Computed values

Mg₂HfTiN₄ in P2/m / HSE06+SOC / intrinsic conductivity per unit relaxation time (σ/τ) at T = 900 K: 0.00060 ×10¹⁸ per Ω m s
MoS₂ in P-6m2 / HSE06+SOC / ratio of a-axis electrical conductivity to relaxation time at 900 K without doping: 0.00024 ×10¹⁸ per Ω m s / intrinsic c-axis conductivity normalised by the relaxation time τ at 900 K: 0.00013 ×10¹⁸ per Ω m s
Sr₂BiInO₆ in P2₁/c / r2SCAN+SOC / σ/τ in the direction of maximum conductivity at zero doping and T = 900 K: 0.0012 ×10¹⁸ per Ω m s / undoped σ/τ along the least conducting axis at 900 K: 0.00086 ×10¹⁸ per Ω m s
PdTeI₂ in P-1 / HSE06+SOC / undoped σ/τ along the least conducting axis at 300 K: 0.00010 ×10¹⁸ per Ω m s / undoped σ/τ along the least conducting axis at 600 K: 0.030 ×10¹⁸ per Ω m s / undoped σ/τ along the least conducting axis at 900 K: 0.26 ×10¹⁸ per Ω m s
Ba2ScTaS6 in P21/c / HSE06+SOC / intrinsic conductivity per unit relaxation time (σ/τ) at T = 900 K: 0.0018 ×10¹⁸ per Ω m s
Ca₃Al₂P₄ in C2/c / HSE06+SOC / intrinsic conductivity per unit relaxation time (σ/τ) at T = 900 K: 2.9e-05 ×10¹⁸ per Ω m s
Y₃CuSnS₇ in P6₃ / r2SCAN+SOC / ratio of a-axis electrical conductivity to relaxation time at 900 K without doping: 5.6e-05 ×10¹⁸ per Ω m s / intrinsic c-axis conductivity normalised by the relaxation time τ at 900 K: 0.00020 ×10¹⁸ per Ω m s
AgIn₂AsTe₂ in I-4m2 / HSE06+SOC / ratio of a-axis electrical conductivity to relaxation time at 300 K without doping: 0.00095 ×10¹⁸ per Ω m s / ratio of a-axis electrical conductivity to relaxation time at 600 K without doping: 0.079 ×10¹⁸ per Ω m s / ratio of a-axis electrical conductivity to relaxation time at 900 K without doping: 0.44 ×10¹⁸ per Ω m s / intrinsic c-axis conductivity normalised by the relaxation time τ at 600 K: 0.070 ×10¹⁸ per Ω m s / intrinsic c-axis conductivity normalised by the relaxation time τ at 900 K: 0.39 ×10¹⁸ per Ω m s
CdSnSbAs in I212121 / r2SCAN+SOC (remark: The undoped crystal's own electrons and holes change the coefficient by 10 μV/K or more up to 10¹⁹ per cm³ at 300 K, up to 10¹⁹ at 600 K and up to 10²⁰ at 900 K, and the second set's often at heavier doping and lower temperature too. Those values, of which some even have their sign reversed, hang on the gap, and on giving electrons and holes the same relaxation time. r2SCAN usually makes a gap too narrow. HSE06 gives these bands a gap of 0.01 eV) / intrinsic conductivity per unit relaxation time (σ/τ) at T = 300 K: 0.51 ×10¹⁸ per Ω m s / intrinsic conductivity per unit relaxation time (σ/τ) at T = 600 K: 1.4 ×10¹⁸ per Ω m s / intrinsic conductivity per unit relaxation time (σ/τ) at T = 900 K: 3.0 ×10¹⁸ per Ω m s
ThGa₂ in P6/mmm / r2SCAN+SOC (remark: The undoped crystal's own electrons and holes change the coefficient by 10 μV/K or more up to 10²¹ per cm³ at 300 K, up to 10²¹ at 600 K and up to 10²¹ at 900 K, and the second set's often at heavier doping and lower temperature too. Those values, of which some even have their sign reversed, hang on the overlap, and on giving electrons and holes the same relaxation time. r2SCAN can close a real gap) / ratio of a-axis electrical conductivity to relaxation time at 300 K without doping: 150 ×10¹⁸ per Ω m s / ratio of a-axis electrical conductivity to relaxation time at 600 K without doping: 160 ×10¹⁸ per Ω m s / ratio of a-axis electrical conductivity to relaxation time at 900 K without doping: 160 ×10¹⁸ per Ω m s / intrinsic c-axis conductivity normalised by the relaxation time τ at 300 K: 110 ×10¹⁸ per Ω m s / intrinsic c-axis conductivity normalised by the relaxation time τ at 600 K: 110 ×10¹⁸ per Ω m s / intrinsic c-axis conductivity normalised by the relaxation time τ at 900 K: 120 ×10¹⁸ per Ω m s
CuTaS3 in Pnma / r2SCAN+SOC (remark: The undoped crystal's own electrons and holes change the coefficient by 10 μV/K or more up to 10¹⁹ per cm³ at 600 K and up to 10²⁰ at 900 K, and the second set's often at heavier doping and lower temperature too. Those values, of which some even have their sign reversed, hang on the gap, and on giving electrons and holes the same relaxation time. r2SCAN usually makes a gap too narrow) / ratio of a-axis electrical conductivity to relaxation time at 300 K without doping: 4.5e-05 ×10¹⁸ per Ω m s / ratio of a-axis electrical conductivity to relaxation time at 600 K without doping: 0.032 ×10¹⁸ per Ω m s / ratio of a-axis electrical conductivity to relaxation time at 900 K without doping: 0.30 ×10¹⁸ per Ω m s / b-axis electrical conductivity per relaxation time σ/τ of the undoped material at 300 K: 5.4e-05 ×10¹⁸ per Ω m s / b-axis electrical conductivity per relaxation time σ/τ of the undoped material at 600 K: 0.062 ×10¹⁸ per Ω m s / b-axis electrical conductivity per relaxation time σ/τ of the undoped material at 900 K: 0.82 ×10¹⁸ per Ω m s
γ-InSe / HSE06+SOC / ratio of a-axis electrical conductivity to relaxation time at 600 K without doping: 4e-05 ×10¹⁸ per Ω m s / ratio of a-axis electrical conductivity to relaxation time at 900 K without doping: 0.0028 ×10¹⁸ per Ω m s / intrinsic c-axis conductivity normalised by the relaxation time τ at 600 K: 8.4e-05 ×10¹⁸ per Ω m s / intrinsic c-axis conductivity normalised by the relaxation time τ at 900 K: 0.0056 ×10¹⁸ per Ω m s